Task: estimate the r²SCAN+rVV10 result for C8H12CuN2O8S2 in P21/c.
Answer: effective hole mass in the layer plane 6.3 m0, hole DOS effective mass 7.6 m0, effective valence band density of states (300 K) 5.3e+20 cm^-3, energy separation to the next valence band of the same spin 0.00 eV and depth of the opposite-spin valence-band top below the VBM 0.18 eV